{"compound": "orthorhombic Y(CO₃)(OH)", "method": "r²SCAN", "field gradient Vzz (C) [×10²¹ V/m²]": 3.06, "field gradient's asymmetry (C)": 0.08}
{"compound": "Sr₂Ni₃RhSn₄", "space_group": "P-4m2", "method": "r²SCAN", "field gradient Vzz (Sr) [×10²¹ V/m²]": 0.73, "field gradient's asymmetry (Sr)": 0.65, "quadrupole coupling size (Sr) [MHz]": 5.38, "highest NQR line (Sr) [MHz]": 0.865, "field gradient Vzz (Rh) [×10²¹ V/m²]": -0.27, "field gradient's asymmetry (Rh)": 0.00}
{"compound": "CaGeSi", "space_group": "R-3m", "method": "r²SCAN", "field gradient Vzz (Ge) [×10²¹ V/m²]": -7.01, "field gradient's asymmetry (Ge)": 0.00, "quadrupole coupling size (Ge) [MHz]": 33.2, "highest NQR line (Ge) [MHz]": 5.54, "field gradient Vzz (Si) [×10²¹ V/m²]": -3.49, "field gradient's asymmetry (Si)": 0.00}
{"compound": "K₂CdPdF₆", "space_group": "Fm-3m", "method": "r²SCAN", "field gradient Vzz (F) [×10²¹ V/m²]": 10.4, "field gradient's asymmetry (F)": 0.00}
{"compound": "LiPa2Br11", "space_group": "Ibam", "method": "r2SCAN+rVV10", "field gradient Vzz (Li) [×10²¹ V/m²]": 0.143, "field gradient's asymmetry (Li)": 0.33, "quadrupole coupling size (Li) [MHz]": 0.138, "highest NQR line (Li) [MHz]": 0.070, "field gradient Vzz (Pa) [×10²¹ V/m²]": 17.8, "field gradient's asymmetry (Pa)": 0.45}
{"compound": "V3SeI3Br4", "space_group": "P1", "method": "r2SCAN+U+rVV10", "field gradient Vzz (Se) [×10²¹ V/m²]": -8.76, "field gradient's asymmetry (Se)": 0.85}
{"compound": "Sm₃GaC", "space_group": "Pm-3m", "method": "r²SCAN", "field gradient Vzz (Ga) [×10²¹ V/m²]": 0.00, "field gradient Vzz (C) [×10²¹ V/m²]": 0.00}
{"compound": "PrRuGe", "space_group": "P4/nmm", "method": "r²SCAN", "field gradient Vzz (Ru) [×10²¹ V/m²]": 3.07, "field gradient's asymmetry (Ru)": 0.00, "quadrupole coupling size (Ru) [MHz]": 34.2, "highest NQR line (Ru) [MHz]": 10.3, "field gradient Vzz (Ge) [×10²¹ V/m²]": -0.67, "field gradient's asymmetry (Ge)": 0.00}
{"compound": "Sr₂Pt₄InAs₃", "space_group": "P-4m2", "method": "r²SCAN", "field gradient Vzz (Sr) [×10²¹ V/m²]": -1.69, "field gradient's asymmetry (Sr)": 0.66, "quadrupole coupling size (Sr) [MHz]": 12.5, "highest NQR line (Sr) [MHz]": 2.00, "field gradient Vzz (In) [×10²¹ V/m²]": -9.69, "field gradient's asymmetry (In)": 0.00}
{"compound": "Nb₃PdC", "space_group": "Cmcm", "method": "r²SCAN", "field gradient Vzz (Pd) [×10²¹ V/m²]": -8.83, "field gradient's asymmetry (Pd)": 0.87, "quadrupole coupling size (Pd) [MHz]": 141, "highest NQR line (Pd) [MHz]": 38.0, "field gradient Vzz (C) [×10²¹ V/m²]": 0.34, "field gradient's asymmetry (C)": 0.21}
{"compound": "LaPd₉Zn₃", "space_group": "C2/m", "method": "r²SCAN", "field gradient Vzz (La) [×10²¹ V/m²]": -1.67, "field gradient's asymmetry (La)": 0.02, "quadrupole coupling size (La) [MHz]": 8.31, "highest NQR line (La) [MHz]": 1.78}
{"compound": "Ga₃HfCl₇", "space_group": "Cm", "method": "r2SCAN+rVV10", "field gradient Vzz (Hf) [×10²¹ V/m²]": 1.77, "field gradient's asymmetry (Hf)": 0.93, "quadrupole coupling size (Hf) [MHz]": 144, "highest NQR line (Hf) [MHz]": 28.0}